Crystal & Space group & Theory & Energy below which phonons contribute half of the electrical resistivity at 77 K [meV] \\
\hline
ZrTiN2 & P4/mmm & r2SCAN & 15 \\